Simulation summary

With r2SCAN+U, we obtain for orthorhombic Cr$_5$O$_{12}$ [Pbcn] a net magnetic moment of 0.00 μB per formula unit.
Calculations on orthorhombic RbNiF$_4$ [Pmma] with r2SCAN+U yield a total magnetic moment per formula unit of 0.00 μB.
With PBE, we obtain for monoclinic Rb$_4$EuSi$_2$Te$_6$ [C2] a total magnetic moment of 7.00 μB per formula unit.
Calculations on rhombohedral Li$_6$TlSbO$_6$ [R$\bar{3}$m] with r2SCAN yield a net magnetic moment of 0.00 μB/formula unit.
With r2SCAN+rVV10, we obtain for rhombohedral K$_4$CdP$_2$ [R$\bar{3}$m] a total magnetic moment of 0.00 μB per formula unit.
Calculations on Li2BaCaH6 [I-42m] with r2SCAN yield a net moment of 0.00 μB/formula unit.
With r2SCAN, we obtain for orthorhombic MgBeB$_8$ [Pmn2$_1$] a total magnetic moment of 0.00 μB/formula unit.
Calculations on pyrochlore KOs$_2$O$_6$ with r2SCANh (remark: in its own antiferromagnetic order) yield a net magnetic moment of 0.00 μB per formula unit.